First-principles data

Task: estimate the DFT (r2SCAN) result for Sn2GeC5 (space group Amm2).
Answer: enthalpy of formation 1.09 eV/atom

Q: What does DFT (r2SCAN) give for K2Ti3O7 (potassium titanium oxide) (space group No. 11)?
A: The enthalpy of formation is -3.04 eV/atom.

Task: estimate the DFT (r2SCAN) result for intermetallic Pd5AgGa (space group No. 123).
Answer: enthalpy of formation -0.24 eV/atom

Q: What does r2SCAN+rVV10 give for NaCeBr4 (sodium cerium bromide) (space group No. 12)?
A: The enthalpy of formation is -1.99 eV/atom.

Task: estimate the vdW-DF2 result for Na3VB6O13 (space group P212121).
Answer: enthalpy of formation -2.59 eV/atom

Q: What does r2SCAN+U give for Mn2NbO6 (manganese niobium oxide) (space group No. 102)?
A: The enthalpy of formation is -2.32 eV/atom.

Task: estimate the DFT (r2SCAN) result for intermetallic Ag4Au9Ga2 (space group No. 157).
Answer: enthalpy of formation -0.04 eV/atom

Q: What does DFT (r2SCAN) give for orthorhombic copper cadmium germanium sulfide?
A: The enthalpy of formation is -0.52 eV/atom.